HISS gives the (11-20) surface of ZnReF6 in R-3 (10.3 Å film) (remark: doubtful: it includes the strain energy of another functional's geometry) an E_surf of 0.75 J/m2.
DFT-r2SCAN predicts that the yttrium tantalum technetium oxide Y11Ta4TcO28 in P1 has a modulus of rigidity (G) of 88 GPa and an elastic modulus of 223 GPa.
DFT-r2SCAN gives the thallium gallium chromium oxide TlGaCr2O8 in P-3m1 an energy offset between the first and second valence bands of 0.08 eV.
r²SCAN+D3(BJ) predicts that LiSc2BiO6 in R3 (R3 order with 12% unlike pairs) (remark: doubtful) has a hole conductivity effective mass (directional harmonic mean) of 4.497 mₑ.
DFT-r2SCAN gives the Y-Zn-In compound Y2ZnIn3 in P6_3/mmc a volume of 24.0 A^3/atom.
Boltzmann equation in r²SCAN+rVV10 gives Cd2In6Sn2AsP9 in P2 (temperature: 300) an average lattice thermal conductivity at room temperature (r2SCAN+rVV10) of 22.6 W m-1 K-1, a lattice contribution to the thermal conductivity along the least conducting axis at room temperature, calculated by solving the BTE with the r²SCAN functional of 22.16 W m-1 K-1, a κ_ph anisotropy ratio (max/min, 300 K, r2SCAN-BTE) of 1.03 and an average relative linewidth ⟨Γ/ω⟩ at room temperature from the r2SCAN phonon Boltzmann equation of 0.47 %.
DFT-PBEsol gives the Sc-Ti-Au compound ScTiAu2 in P2/m (superlattice period 2 + 2) a computed bandgap of 0.00 eV.
DFT-PBEsol predicts that 2H-WSe2 has a ΔH_f of -0.59 eV per atom. Experiment gives it a formation enthalpy of -185.5 kJ/mol (powder, 298.15 K, fluorine combustion calorimetry).